Simulation summary

At the PBEsol+DMFT level, Ti4GeC2P in P-6m2 shows an electronic heat capacity coefficient γ of 7.424 mJ/(mol K²).
At the r²SCAN level, Co8FeHf3 in R3m shows an energy above hull of 47 meV/atom, a cohesive energy of 5.35 eV/atom, a states at Fermi level of 0.65 per eV per atom, an unenhanced Sommerfeld coefficient of 18.4 mJ/(mol K²), a density of 11.19 g/cm³ and a formation energy with spin-orbit coupling of -0.223 eV/atom.
At the r²SCAN level, In3AgRh2Y3 in P-62m shows an energy above hull of 13 meV/atom, a cohesive energy of 4.42 eV/atom, a states at Fermi level of 0.64 per eV per atom, an unenhanced Sommerfeld coefficient of 13.50 mJ/(mol K²) and a density of 7.85 g/cm³.
At the r²SCAN level, CuPd3Sr4 in Pmm2 shows an energy above hull of 6 meV/atom, a cohesive energy of 3.41 eV/atom, a states at Fermi level of 0.35 per eV per atom, an unenhanced Sommerfeld coefficient of 6.64 mJ/(mol K²) and a density of 5.54 g/cm³.
According to r²SCAN+rVV10, WRb2S4 in Pnma has an isochoric heat capacity (50 K) of 78.4 J/(mol K), an isochoric heat capacity (100 K) of 116.9 J/(mol K), an isochoric heat capacity (200 K) of 147.0 J/(mol K), an isochoric heat capacity (298 K) of 159.6 J/(mol K), an isochoric heat capacity (600 K) of 170.1 J/(mol K) and an isochoric heat capacity (1000 K) of 172.9 J/(mol K).
At the r²SCAN level, CuPd3 in Imm2 shows an energy above hull of 33 meV/atom, a cohesive energy of 4.08 eV/atom, a states at Fermi level of 1.05 per eV per atom, an unenhanced Sommerfeld coefficient of 9.92 mJ/(mol K²) and a density of 11.18 g/cm³.
At the PBEsol+DMFT level, Cu2Gd2S5 in P42/m shows an electronic heat capacity coefficient γ of 7.605 mJ/(mol K²).
At the PBEsol+DMFT level, Nb2Pt in I4/mcm (on the lattice of Nb2Co) shows an electronic heat capacity coefficient γ of 7.791 mJ/(mol K²).
According to r²SCAN+rVV10, AgInGeS4 in I-4 has an isochoric heat capacity (50 K) of 55.3 J/(mol K), an isochoric heat capacity (100 K) of 96.6 J/(mol K), an isochoric heat capacity (200 K) of 141.4 J/(mol K), an isochoric heat capacity (298 K) of 157.5 J/(mol K), an isochoric heat capacity (600 K) of 170.1 J/(mol K) and an isochoric heat capacity (1000 K) of 172.9 J/(mol K).
At the r²SCAN level, MnCuLa2S5 in Cmc21 shows an energy above hull of 43 meV/atom, a cohesive energy of 4.99 eV/atom, a states at Fermi level of 0.35 per eV per atom, an unenhanced Sommerfeld coefficient of 7.38 mJ/(mol K²) and a density of 4.93 g/cm³.
According to r²SCAN+rVV10, MgSc5Sb6 in C2/m has an energy above hull of 48 meV/atom, a cohesive energy of 4.27 eV/atom, a states at Fermi level of 0.21 per eV per atom, an unenhanced Sommerfeld coefficient of 5.9 mJ/(mol K²), a density of 5.34 g/cm³ and a formation energy with spin-orbit coupling of -0.966 eV/atom.
At the PBEsol+DMFT level, Ir2Cr in I4/mmm shows an electronic heat capacity coefficient γ of 7.911 mJ/(mol K²).
According to r²SCAN+rVV10, Y5SiSe5 in C2/m has an energy above hull of 0.0 meV/atom, a cohesive energy of 5.62 eV/atom, a states at Fermi level of 0.20 per eV per atom, an unenhanced Sommerfeld coefficient of 5.1 mJ/(mol K²) and a density of 5.04 g/cm³.
At the r²SCAN level, NbSr3NaO6 in R-3c shows an isochoric heat capacity (50 K) of 42 J/(mol K), an isochoric heat capacity (100 K) of 112 J/(mol K), an isochoric heat capacity (200 K) of 194 J/(mol K), an isochoric heat capacity (298 K) of 229 J/(mol K), an isochoric heat capacity (600 K) of 261 J/(mol K) and an isochoric heat capacity (1000 K) of 270 J/(mol K).
According to r²SCAN, Cu3Si in I4/mmm has an energy above hull of 36 meV/atom, a cohesive energy of 4.13 eV/atom, a states at Fermi level of 0.29 per eV per atom, an unenhanced Sommerfeld coefficient of 2.72 mJ/(mol K²) and a density of 7.82 g/cm³.
According to PBEsol+DMFT, the (11-20) surface plane of Ni3Pd in R-3m (3.9 Å thick layer) has an electronic heat capacity coefficient γ of 169.36 mJ/(mol K²).
At the PBEsol+DMFT level, NiTaGe in Pnma shows an electronic heat capacity coefficient γ of 3.516 mJ/(mol K²).
According to r²SCAN, Ga3Ti5Zr in P63/mcm has an energy above hull of 36 meV/atom, a cohesive energy of 4.63 eV/atom, a states at Fermi level of 0.77 per eV per atom, an unenhanced Sommerfeld coefficient of 16.29 mJ/(mol K²) and a density of 5.94 g/cm³.
At the r²SCAN level, Ga16Rh7Sc6 in Fm-3m shows an energy above hull of 57 meV/atom, a cohesive energy of 4.44 eV/atom, a states at Fermi level of 0.54 per eV per atom, an unenhanced Sommerfeld coefficient of 36.8 mJ/(mol K²) and a density of 7.48 g/cm³.
At the GGA-PBEsol level, AuSr2P in Fm-3m shows a lowest optical phonon at the zone centre (negative if imaginary) of 74.45 cm⁻¹, a mean linear thermal expansion coefficient at 300 K of 16.93 10⁻⁶/K, a mean Grüneisen parameter at 300 K of 1.642, a heat capacity at constant pressure at 300 K of 99.52 J/(mol K), an entropy at 298.15 K of 178.20 J/(mol K) and a birefringence (extraordinary less ordinary index) of 0.000.
At the r²SCAN level, Cr2MnLi3Se6 in C2/m shows an energy above hull of 25 meV/atom, a cohesive energy of 3.57 eV/atom, a states at Fermi level of 0.34 per eV per atom, an unenhanced Sommerfeld coefficient of 9.6 mJ/(mol K²) and a density of 4.84 g/cm³.
At the PBEsol+DMFT level, Ag2CuN in C2/m shows an electronic heat capacity coefficient γ of 1.712 mJ/(mol K²).
At the PET-OMat, harmonic, on a structure that the potential relaxed and DFT didn't level, InPdF5 in C2221 shows a ratio of the lowest phonon gap's upper edge to its lower (1 if there is no gap) by a learned potential of 1.03, a zero-point energy by a learned potential of 42.2 meV per atom and a vibrational entropy at 298 K by a learned potential of 200.2 J/(mol K).
At the r²SCAN level, ScAgZn4 in F-43m shows an energy above hull of 67 meV/atom, a cohesive energy of 2.32 eV/atom, a states at Fermi level of 0.55 per eV per atom, an unenhanced Sommerfeld coefficient of 7.80 mJ/(mol K²) and a density of 7.24 g/cm³.